Simulation summary

With DFT (r2SCAN), we obtain for tetragonal Al4 Ge2 Ni1 Sr2 in I4/mmm a bulk modulus K of 60 GPa. With DFT (LDA), we obtain for Sn3GeSe8 in P2/m an average volume per atom of 23.8 A^3/atom. Calculations on tetragonal Ga1 Ru1 Sb3 Y1 in P4/nmm with r²SCAN+rVV10 yield a formation energy per atom of -0.43 eV atom⁻¹. With hybrid DFT (HSE06), we obtain for a complex of Ti replacing Si and a H interstitial defect (Ti(Si)–H(i)) in 4H-silicon carbide an E(+/-) - E_VBM of 1.83 eV and an E_CBM - E(+/-) of 1.31 eV. With DFT (r2SCAN), we obtain for P replacing Te (P(Te)) in merenskyite (palladium ditelluride) (1/18 substitution) a near-Fermi-level density of states (DOS, window half-width ≈ 0.4 eV) of 0.420 states/eV per atom. Calculations on tetragonal Au1 Ba1 Pt1 Sn2 in P4/nmm with DFT (r2SCAN) yield a magnetization M of 0.00 μB/atom. With DFT (r2SCAN), we obtain for Mg2ZrRh2 in Cmmm a Zr 4d PDOS at E_F (states/eV/Zr atom) of 0.38 and a Rh 4d PDOS at E_F (states/eV/Rh atom) of 0.42. Calculations on Pd2AgSn in P4/mmm with MACE-MPA-0 (machine-learned potential) yield a bulk modulus K of 106 GPa. With r²SCAN+rVV10, we obtain for monoclinic zirconium tungstate (ZrW2O8) in C2/m a second-order elastic constant C11 of 106 GPa, a second-order elastic constant C12 of 21.4 GPa, a second-order elastic constant C13 of 21.9 GPa, a second-order elastic constant C22 of 156 GPa, a second-order elastic constant C23 of 14.5 GPa and a second-order elastic constant C33 of 31.8 GPa. With DFT (r2SCAN), we obtain for rhombohedral bismuth(III) oxide (Bi2O3) in R-3c an energy above hull (E_hull) of 44 meV/atom, a cohesive energy per atom of 3.86 eV atom⁻¹, a theoretical density of 9.58 g cm⁻³ and a formation energy with SOC of -1.062 eV atom⁻¹. When Bi2O3 (P21/c) is measured, the cohesive energy is 3.61 eV per atom (heats of formation) and the formation enthalpy is -577 kJ/mol, or -1.196 eV/atom (298 K). When Bi2O3 (α (bismite), P21/c) is measured, the density is 9.371 g/cm³ (298 K, X-ray density). Calculations on diamond cubic silicon in Fd-3m with optB88-vdW yield a sound velocity, longitudinal of 8.71 km/s, a shear sound velocity of 5.28 km/s and a Debye temperature of 633 K. Measurements on it find a longitudinal speed of sound of 8.95 km/s (298 K, isotropic average from elastic moduli), a transverse speed of sound of 5.41 km/s and a Debye temperature of 647 K. With DFT (r2SCAN), we obtain for monoclinic Fe1 La6 Pd2 in P21/c a Fe magnetic moment of 0.52 μB. Calculations on a neutral Co-on-Si antisite in MnCoSi2 in P4/mmm (32-atom cell) with DFT-PBEsol yield a near-Fermi-level density of states (DOS, window half-width ≈ 0.4 eV) of 0.568 states/eV per atom, a spin polarization ratio near the Fermi energy of -8.43 %, a total magnetic moment per cell of 1.041 μB and a maximum local spin moment of 0.554 μB. Calculations on a (001) slab of monoclinic Sb1 Sc5 Se5 in C2/m (terminated by Se over Sc and Se) with DFT (r2SCAN) yield an electron work function of 4.83 eV. Calculations on Cl on O's site in scheelite SrWO4 in I41/a with r²SCAN with HSE06 band edges yield a no. of unpaired e⁻ (charge +1) of 0.00 and a no. of unpaired e⁻ (charge 0) of 1. With r²SCAN+rVV10, we obtain for monoclinic Co5 La12 Rh1 in C2/m a d_NN(La–Co) of 2.74 angstrom and a d_NN(La–Rh) of 2.84 angstrom. Calculations on monoclinic Ba2 La3 Sn4 in P21/c with DFT (r2SCAN) yield a DOS at the Fermi level of 0.25 per eV per atom. Calculations on a neutral La vacancy in La4MgIr in F-43m (site 24f at 0.31 0 0, La-rich) with DFT (r2SCAN) yield a formation energy of 1.46 eV. Calculations on 61.4SiO2·16.9CaO·15.9TiO2·5.8B2O3 glass with r²SCAN+rVV10 (remark: a learned potential made the glass; the cells have voids) yield a harmonic specific heat at 100 K of 0.280 J/g·K, a harmonic specific heat at 150 K of 0.429 J/g·K, a harmonic specific heat at 200 K of 0.550 J/g·K, a harmonic specific heat at 250 K of 0.649 J/g·K, a harmonic specific heat at 300 K of 0.731 J/g·K and a harmonic specific heat at 400 K of 0.853 J/g·K. Calculations on electrons in rhombohedral Li3VO4·6H2O in R3 with r²SCAN + spin-orbit coupling (remark: The electrons are so heavy that they may hop rather than move in bands, which the calculation assumes) yield a largest ratio of power factor to scattering time at 300 K of 5.6 ×10¹⁰ W/(m K² s), a largest ratio of power factor to scattering time at 600 K of 3.5 ×10¹⁰ W/(m K² s) and a largest ratio of power factor to scattering time at 900 K of 2.5 ×10¹⁰ W/(m K² s). Calculations on MnZr2Cl6 in P-3m1 with r²SCAN+U+rVV10 yield a magnetization M of 0.00 μB/atom. Calculations on CaAl2SiO6 in Cc with DFT (r2SCAN) yield a refractive index n for polarisation along θ = 69° from z, φ = 180° from x of 1.715, a refractive index for polarisation parallel to the b-axis of 1.728 and a refractive index n for polarisation along θ = 21° from z, φ = 0° from x of 1.748. When CaAl2SiO6 (clinopyroxene, C2/c) is measured, the refractive index is 1.71 (at 589 nm, least principal value). With DFT (LDA), we obtain for tetragonal titanium trialuminide (TiAl3) in I4/mmm a near-Fermi-level density of states (DOS, window half-width ≈ 0.4 eV) of 0.390 states/eV per atom. Calculations on a neutral vacancy on the Si sublattice (V(Si)) (site 3 of 4) in monoclinic C3 Ge3 Si4 Sn2 in Pm (24 atoms/cell) with DFT (r2SCAN) yield a near-Fermi-level density of states (DOS, window half-width ≈ 0.4 eV) of 0.228 states/eV per atom.